DFT results

r²SCAN run on Hf3O [#182] finished: ε1 at 633 nm = 6.7, imaginary part of the dielectric function at 633 nm = 17
r2SCAN+rVV10 with HSE06 band edges run on monolayer TiNBr stacked on monolayer WS2 finished: CBM of TiNBr relative to WS2 = -1.54 eV
r²SCAN run on Ba2AgZn6Al [C2/m] finished: enthalpy of formation = -0.19 eV/atom
HSE run on ScPt2Ga [#119] finished: enthalpy of formation = -1.12 eV/atom